DFT results

At the PBEsol level, antifluorite K2O (Fm-3m) (remark: doubtful: two programs disagree under PBEsol) shows a mean lattice thermal conductivity at 300 K of 3.479 W/(m K) and a mean lattice thermal conductivity at 300 K with a single isotope of each element of 3.490 W/(m K).